Calculated properties

Au<sub>3</sub>CoIn<sub>2</sub> (space group Cm) was studied in GGA-PBEsol (remark: another spin order may be lower), where its magnetic moment per formula unit equals 1.37 μB. Within r²SCAN, Cs2CuF4 (space group I4/mmm) (remark: other calculations of this phase find no net moment) is found to have a net magnetic moment of 1.00 μB/formula unit.